Computed values

Formula	Symmetry	System	Functional	Remark	Result
Ge5Te6	R-3m	-	r2SCAN	-	bulk resistivity at room temperature 110.0 micro-ohm cm
TaGeSi	P4/nmm	-	r2SCAN	-	Ta-site V_zz -14.8 ×10²¹ V/m²; electric field gradient asymmetry η at the tantalum nucleus 0.00; Ta NQCC (absolute value) 1138 MHz; highest ν_NQR(Ta) 244 MHz; Ge-site V_zz -3.50 ×10²¹ V/m²; electric field gradient asymmetry η at the germanium nucleus 0.00
tavorite-type LiMg(SO4)F	-	-	r2SCAN	-	elastic constant C11 145 GPa; elastic constant C12 41.7 GPa; elastic constant C13 34.6 GPa; elastic constant C22 127 GPa; elastic constant C23 41.7 GPa; elastic constant C33 103 GPa
CsK3ZnSb2	P63/mmc	-	r2SCAN+rVV10	-	basal-plane hole effective mass 9.4 m0; effective hole mass along the crystallographic c axis 0.57 m0
GaPSSe3	P1	Te-for-S substitution, 1 in 6	r2SCAN0	-	computed widest gap in the density of states around E_F 3.239 eV; computed energy gap between occupied and unoccupied states 3.239 eV
Cs3V5O14	P31m	-	r2SCAN shifted to the HSE06 gap	-	index of refraction at 589 nm for light polarized perpendicular to the c-axis 2.15; refractive index along the c axis at 589 nm 1.99
SrFeSn(PO4)3	R-3	-	r2SCAN+U	-	ΔE_hull 6 meV per atom; ρ 3.84 g cm⁻³; formation energy with SOC -2.509 eV atom⁻¹
hafnium orthosilicate (HfSiO4)	I41/amd	-	HSE06+BSE	-	E_b^exc of the direct-exciton ground state 1.016 eV; lowest optically allowed excitonic transition energy 6.631 eV; real part of the complex refractive index at 589 nm with excitonic effects 1.985
SrCuScSe3	P21/m	n-type carriers	r2SCAN+SOC	The undoped crystal's own electrons and holes change the coefficient by 10 μV/K or more up to 10¹⁸ per cm³ at 600 K and up to 10¹⁹ at 900 K, and the second set's often at heavier doping and lower temperature too. Those values hang on the gap, and on giving electrons and holes the same relaxation time. r2SCAN usually makes a gap too narrow. HSE06 gives these bands a gap of 1.27 eV	thermopower S with 1e+18 carriers/cm³ at 900 K -168 μV/K; thermopower S with 1e+19 carriers/cm³ at 900 K -336 μV/K; thermopower S with 1e+20 carriers/cm³ at 900 K -211 μV/K; thermopower S with 1e+21 carriers/cm³ at 900 K -56 μV/K
CaGa2VO6	C2/c	-	r2SCAN+U	-	average spin moment m_s per V site including the moments it induces 1 μ_B
Zn8Be7PtS16	P1	-	r2SCAN	-	formation energy from the elements -0.95 eV atom⁻¹
HfPdGe2	P4/mmm	-	PBEsol	without LO-TO splitting	top zone-centre optical mode 210 cm⁻¹